Simulation summary

formula; symmetry; case; theory; remark; surface energy per unit area [J m⁻²]
La2MgO12Sr2Zr3(-112) slab; No. 1; -; r²SCAN; -; 1.3
Ge3SeTe2(11-20) slab; No. 156; 8.2 Å film; PET-MAD-S 1.6 (machine-learned potential); -; 0.3
orthorhombic GePd(011) slab; -; Ge-terminated, with Pd beneath; r²SCAN; -; 1.0
MgHg3Te4; Pmn21; (010) surface, ending in MgHgTe2 over Hg2Te2; r2SCAN+rVV10; -; 0.3
Bi2Ca3Te6(0001) slab; No. 166; -; r2SCAN+rVV10; -; 0.1
B6BiFeO18Sr6(10-11) slab; No. 148; -; r2SCAN+U; may be polar; 1.0
Se12Te17(10-1) slab; No. 1; -; r2SCAN+rVV10; -; 0.2
BLaS3(100) slab; No. 11; 10.0 Å film; SevenNet-0 (machine-learned potential); -; 0.2